Computed values

TlAsO2 (space group Pca21, no. 29) was studied in r2SCAN+rVV10, where its unit cell volume equals 293.8 Å³ and its number of formula units Z equals 4.
In6Al2P3As5 (space group R3m, no. 160) was studied in DFT-r2SCAN, where its unit cell volume (hexagonal axes, 48 atoms) equals 1247 Å³ and its volume per atom equals 25.99 Å³.
Within DFT-PBE, TiNbN2 (space group I41/amd, no. 141) is found to have a unit cell volume (Z = 4) of 163.5 Å³ and a volume per atom of 10.22 Å³.
C7H6N2 (space group P21, no. 4) was studied in r2SCAN+rVV10, where its unit cell volume equals 274.8 Å³ and its number of atoms in the cell equals 30.
Within SevenNet-0 (machine-learned potential), Ni4AgSn (space group C2/m, no. 12) is found to have a unit cell volume of 162.8 Å³ and a number of formula units Z of 2.
Within EAM (force field), FePt2Ni4 (space group R-3m, no. 166) is found to have a unit cell volume (hexagonal axes) of 250.6 Å³ and a number of formula units Z of 3.
Ca3Zn3BiP2H3 (space group R3, no. 146) was studied in DFT-PBEsol, where its unit cell volume (hexagonal axes, Z = 3) equals 609.2 Å³ and its volume per atom equals 16.92 Å³.
RbSrSbS4 (space group P21/m) was studied in r2SCAN+rVV10, where its unit cell volume equals 416.1 Å³, its number of atoms in the cell equals 14 and its volume per atom equals 29.72 Å³.